{"compound": "Ti2AlN", "space_group": "P63/mmc", "method": "r2SCAN", "zero point swelling [% of volume]": 0.66, "volume at 300 K [Å³/atom]": 13.19, "density at 300 K [g/cm³]": 4.30, "static bulk modulus [GPa]": 167, "bulk modulus at 0 K [GPa]": 163, "bulk modulus at 300 K [GPa]": 161, "experiment": "density = 4.25 g/cm³ (211 MAX phase), bulk modulus = 169 GPa (MAX phase)"}
{"compound": "Sc4C3", "space_group": "I-43d", "system": "Mg_Sc", "method": "DD-RSH-CAM", "transition level above valence band (0/-1) [eV]": 0.00, "transition level below conduction band (0/-1) [eV]": 0.86}
{"compound": "C10H10O2", "space_group": "P-1", "method": "r2SCAN+rVV10", "bulk over shear modulus": 2.13, "longitudinal sound speed [km/s]": 4.29, "transverse sound speed [km/s]": 2.30, "mean sound speed [km/s]": 2.57, "Debye temperature [K]": 369, "minimum lattice thermal conductivity [W/(m K)]": 1.1}
{"compound": "TaNbN", "space_group": "Cm", "system": "(001) biaxial strain, ε∥ = +1.5%, ε⊥ = 0", "method": "PBEsol", "density of states within about 0.2 eV of the Fermi level [states/eV per atom]": 0.376, "mean in-plane stress, positive in tension [GPa]": 9.092}
{"compound": "Y2Rh3Ir", "space_group": "R-3m", "method": "r2SCAN", "interband ε2 (3 eV)": 15, "interband ε2 (5 eV)": 7.3}
{"compound": "La4Sc", "space_group": "R-3m", "system": "pressure: 1.5 GPa", "method": "r2SCAN", "lowest optical phonon at the zone centre (negative if imaginary) [cm⁻¹]": 23.22}
{"compound": "Ti2CrIr", "space_group": "P4/mmm", "method": "r2SCAN", "formation energy [eV per atom]": -0.55}
{"compound": "rocksalt BaO", "space_group": "Fm-3m", "system": "Co_Ba, growth conditions most conducive to defect formation", "method": "r2SCAN with HSE06 band edges", "remark": "further charges may be stable", "formation energy with Fermi level in mid gap [eV]": 1.58}
{"compound": "CoPt3Bi8", "space_group": "P2/m", "method": "r2SCAN+rVV10", "permittivity at 633 nm (ε1)": 2.1, "permittivity at 633 nm (ε2)": 32}
{"compound": "2H delafossite CuInO2", "system": "Cu_i", "method": "HSE06", "transition level above valence band (+1/0) [eV]": 1.58, "transition level below conduction band (+1/0) [eV]": 0.10}
{"compound": "LaBr2Cl", "space_group": "P21/m", "method": "r2SCAN+rVV10", "elastic constant (C46) [GPa]": 1.1}
{"compound": "Au3SbS3", "space_group": "R3c", "method": "r2SCAN + SOC", "undoped Seebeck coefficient with scattering by density of states (900 K) [μV/K]": -387}
{"compound": "Sc2RuZn4", "space_group": "P4/nmm", "method": "r2SCAN", "nearest neighbours (Sc–Ru) [Å]": 2.46, "nearest neighbours (Zn–Zn) [Å]": 2.52, "nearest neighbours (Sc–Zn) [Å]": 2.79}
{"compound": "Ba2CuZn6Ga", "space_group": "R-3m", "method": "r2SCAN", "states at the Fermi level per eV per atom of its element (Ba 5d)": 0.82, "states at the Fermi level per eV per atom of its element (Cu 3d)": 0.081, "states at the Fermi level per eV per atom of its element (Zn 3d)": 0.009, "states at the Fermi level per eV per atom of its element (Ga 4s)": 0.015, "states at the Fermi level per eV per atom of its element (Ga 4p)": 0.56}
{"compound": "Ca2InAl", "space_group": "P4/mmm", "method": "r2SCAN", "resistivity times mean free path along worst axis [×10⁻¹⁶ Ω m²]": 12.7}
{"compound": "Sr2AlNbO6", "space_group": "Fm-3m", "system": "+4.5% uniaxial strain along [111]", "method": "r2SCAN", "mean electronic relative permittivity": 4.250, "long-wavelength refractive index (mean over directions)": 2.062, "birefringence (extraordinary less ordinary index)": 0.030}
{"compound": "half-Heusler TaRuSb", "method": "r2SCAN", "remark": "signs depend on the cell's orientation", "electrons' part of the Pockels coefficient (r41) [pm/V]": -0.50}
{"compound": "In3GaO6", "space_group": "R-3", "system": "P_i", "method": "the study of a defect (r2SCAN, against HSE06's band edges)", "defect's formation energy in mid-gap, under the growth that favours it [eV]": 0.52, "interstitial's formation energy in mid-gap, from its element [eV]": -0.87}
{"compound": "BaMg2Zn2", "space_group": "I4/mmm", "method": "r2SCAN", "remark": "metallic, and in good metals electrons carry most of the heat", "electronic thermal conductivity by Wiedemann Franz at 300 K [W/(m K)]": 31, "bulk over shear modulus": 2.49, "longitudinal sound speed [km/s]": 3.66, "transverse sound speed [km/s]": 1.87, "mean sound speed [km/s]": 2.10, "Debye temperature [K]": 211, "minimum lattice thermal conductivity [W/(m K)]": 0.47}
{"compound": "ScTe2", "space_group": "Immm", "method": "r2SCAN+rVV10", "absorption of a small sphere in water (400 to 700 nm) [μm²/μm³]": 11, "absorption of a small sphere in water (700 to 1350 nm) [μm²/μm³]": 5.6}
{"compound": "MgCdSi2Sb4", "space_group": "I-4", "method": "HSE06", "calculated least direct gap [eV]": 1.26, "calculated band gap with spin-orbit coupling [eV]": 1.09}
{"compound": "full-Heusler Ru2TiSi", "method": "r2SCAN", "gap slope with pressure [meV/GPa]": -7.6, "calculated gap slope with log volume [eV]": 2.02, "calculated least direct gap slope with log volume [eV]": -1.60, "hydrostatic bulk modulus [GPa]": 266}
{"compound": "Hf4NS5", "space_group": "C2/m", "method": "r2SCAN", "states at the Fermi level [per eV per atom]": 0.22}
{"compound": "PtTiO4(130) surface", "space_group": "Cmmm", "method": "r2SCAN", "remark": "may be polar", "surface energy [J/m²]": 1.49}